Simulation summary

compound	symmetry	case	method	result
BaSrAs6	Cm	-	r²SCAN+rVV10	calculated band gap Eg 0.00 eV
AgCuGa2Te2Se2	C2	Te vacancy (V_Te), in the growth that favours it most	r²SCAN+rVV10 with HSE06 band edges	charge-state +2 formation energy (EF at the VB maximum) 1.70 eV; charge-state +1 formation energy (EF at the VB maximum) 2.35 eV; charge-state -2 formation energy (EF at the VB maximum) 3.36 eV
SrHgIn2Ge	I4mm	-	rev-vdW-DF2	average volume per atom 27.7 A^3/atom
FeCr2O8(NO2)	C2/m	-	r²SCAN+U+rVV10	shortest N–O bond length 1.12 angstrom; shortest Cr–O bond length 1.59 angstrom; shortest Fe–O bond length 2.00 angstrom